First-principles data

NbIrCuAl in F-43m / DFT (PBEsol) / minimum optical phonon frequency ω_min at the Γ point (imaginary modes negative) 97.81 1/cm / orientation-averaged linear thermal expansion coefficient αL(300 K) 11.20 10⁻⁶/K / Grüneisen coefficient at a temperature of 300 K 2.705 / isobaric heat capacity at 300 K 95.52 J/(mol K) / third-law entropy at 298.15 K 142.64 J/(mol K)
BaPt4Au8 in I4/mmm / r2SCAN meta-GGA / formation energy relative to the convex hull 21 meV/atom / E_coh per atom 4.25 eV per atom / DOS at the Fermi level 0.46 per eV per atom / unrenormalized Sommerfeld coefficient γ0 14.0 mJ/(mol K²) / calculated density 16.91 g/cm^3 / formation energy per atom including spin-orbit coupling -0.230 eV per atom
Sr3SnTe4 in Cmmm / a learned potential, harmonic, at constant volume, on a structure that the potential relaxed and DFT didn't / harmonic phonon heat capacity at 298 K calculated with a machine-learned potential 196.0 J/(mol K)
MgSc4Sb5 in Immm, #71 / r²SCAN+rVV10 / formation energy relative to the convex hull 59 meV/atom / E_coh per atom 4.19 eV per atom / DOS at the Fermi level 0.27 per eV per atom / unrenormalized Sommerfeld coefficient γ0 6.4 mJ/(mol K²) / calculated density 5.32 g/cm^3 / formation energy per atom including spin-orbit coupling -0.931 eV per atom
RuCoS2 in P-4m2, #115 / r²SCAN+rVV10 / formation energy relative to the convex hull 189 meV/atom / E_coh per atom 4.83 eV per atom / DOS at the Fermi level 0.33 per eV per atom / unrenormalized Sommerfeld coefficient γ0 3.12 mJ/(mol K²) / calculated density 5.54 g/cm^3
La4Ni2In5 in P2/m / r2SCAN meta-GGA / formation energy relative to the convex hull 110 meV/atom / E_coh per atom 3.86 eV per atom / DOS at the Fermi level 0.72 per eV per atom / unrenormalized Sommerfeld coefficient γ0 18.8 mJ/(mol K²) / calculated density 7.12 g/cm^3
Tl3BS3 in P21/m, #11 / r2SCAN meta-GGA / vibrational entropy S_vib at T = 50 K 91.0 J/(mol K) / vibrational entropy S_vib at T = 100 K 164.5 J/(mol K) / vibrational entropy S_vib at T = 200 K 256.2 J/(mol K) / vibrational entropy S_vib at T = 298 K 315.7 J/(mol K) / vibrational entropy S_vib at T = 600 K 429.1 J/(mol K) / vibrational entropy S_vib at T = 1000 K 515.9 J/(mol K)
AlMnCrMo in F-43m, #216 / PBEsol+DMFT / Sommerfeld parameter γ 26.856 mJ/(mol K²)
Rh4ScSr in F-43m, #216 / r2SCAN meta-GGA / formation energy relative to the convex hull 90 meV/atom / E_coh per atom 5.04 eV per atom / DOS at the Fermi level 0.67 per eV per atom / unrenormalized Sommerfeld coefficient γ0 9.48 mJ/(mol K²) / calculated density 8.60 g/cm^3
Al3Zn2Y in C2/m, #12 / r2SCAN meta-GGA / formation energy relative to the convex hull 110 meV/atom / E_coh per atom 3.25 eV per atom / DOS at the Fermi level 0.34 per eV per atom / unrenormalized Sommerfeld coefficient γ0 4.80 mJ/(mol K²) / calculated density 4.67 g/cm^3
Mn3B7O13F in R3c / r²SCAN+U / CV at 50 K 29 J/(mol K) / CV at 100 K 101 J/(mol K) / CV at 200 K 228 J/(mol K) / CV at 298 K 326 J/(mol K) / CV at 600 K 487 J/(mol K) / CV at 1000 K 552 J/(mol K)
GaAu6CuBa2 in R-3m, #166 / r2SCAN meta-GGA / formation energy relative to the convex hull 47 meV/atom / E_coh per atom 3.67 eV per atom / DOS at the Fermi level 0.37 per eV per atom / unrenormalized Sommerfeld coefficient γ0 8.7 mJ/(mol K²) / calculated density 10.98 g/cm^3 / formation energy per atom including spin-orbit coupling -0.527 eV per atom